Simulation summary

A Fe-on-Co substitution (Fe$_{Co}$) in MoRuCoAl$_{9}$ [R3] (1 in 4) was studied in SevenNet-0 (machine-learned potential), where its ΔE$_{sub}$ equals 0.30 eV.
Within r2SCAN+U, MgMn4O8 [R-3m] is found to have a VB1–VB2 splitting in the spin channel of the VBM of 0.49 eV.
Within r2SCAN, Li2S [Pnma] is found to have an energy offset between the first and second valence bands of 0.00 eV.
Ba on Sr's site in Sr2(NO3)(OH)3 [P-62m] (in equilibrium with the phases into which the crystal would decompose) was studied in r2SCAN with HSE06 band edges, where its E$_{f}$(q = 0, E$_{F}$ = E$_{VBM}$) equals 0.37 eV.
alpha-Fe$_{6}$Ga$_{5}$ (at 600 K) was studied in r2SCAN (remark: metallic, and in good metals electrons carry most of the heat; the lattice part leaves out scattering by electrons, so may be too high), where its lattice thermal conductivity κ$_{L}$ equals 1.4 W/m·K, its κ$_{lat}$ without phonon-isotope scattering equals 1.4 W/m·K, its lattice thermal conductivity including grain-boundary scattering (100 nm grains) equals 1.3 W/m·K, its lattice thermal diffusivity α$_{L}$ equals 0.45 mm²/s, its C$_{V}$/V equals 3.09 MJ/(m³ K) and its heat-capacity-weighted anharmonic phonon linewidth as a percentage of frequency equals 5.1.
Within r2SCAN, MgTa5C6 [C2/m] is found to have a V/N of 11.1 A^3/atom.
Within HSE06, LaY$_{2}$RhPd$_{2}$Sn$_{3}$ [Amm2] is found to have a theoretical energy gap of 0.00 eV.
Within r2SCAN+rVV10, AgAuBr2Cl2 [C2/c] is found to have a m$_{e}$* of 1.00 mₑ.
MgZrAs2 [R-3m] was studied in r2SCAN, where its enthalpy of formation equals -0.98 eV per atom.
Within PBEsol, Ni$_{6}$Be$_{5}$Zn$_{3}$ [P4/mmm] is found to have an electron-phonon resistivity at 300 K of 6.8 micro-ohm cm.
The (11-20) surface of ScWN3 [R3c] (ending in half a plane of N over half a plane of N and N) was studied in r2SCAN, where its out-of-plane displacement of outer nitrogen atoms (positive away from the slab centre) equals -0.55 Å.
C$_{17}$H$_{20}$Br$_{2}$O [P2$_{1}$] was studied in r2SCAN+rVV10, where its m$_{e}$* along b equals 30 mₑ and its electron effective mass at 9° from [101] equals 33 mₑ.
Within r2SCAN+rVV10 with HSE06 band edges, Cd on Ag's site in AgCdAlTe3 [Cm] (in the growth that favours it most) is found to have a formation energy with the Fermi level at midgap of 0.42 eV.
N on Ga's site in Zn2GaPN4 [I-4] was studied in HSE06, where its (−/2−) charge transition level above the VBM equals 3.64 eV and its (−/2−) charge transition level below the CBM equals 0.24 eV.
cubic CoSi (100) grown on cubic Mg$_{3}$NF$_{3}$ (100) was studied in r2SCAN+rVV10 (remark: this method failed a lab check: work of separation), where its work of separation per unit area equals 1.71 J/m².
Mn$_{2}$Fe$_{5}$Ni$_{3}$ [P2/m] was studied in MACE-MPA-0 (machine-learned potential), where its Hill shear modulus equals 89.77 GPa, its Hill-averaged Young's modulus equals 226.2 GPa, its Poisson's ratio ν$_{H}$ in the Hill approximation equals 0.260, its polycrystalline longitudinal elastic wave velocity v$_{l}$ equals 5.760 km s⁻¹, its transverse sound velocity v$_{t}$ of the polycrystalline aggregate equals 3.281 km s⁻¹ and its Debye temperature Θ$_{D}$ from the average sound velocity equals 484.5 K.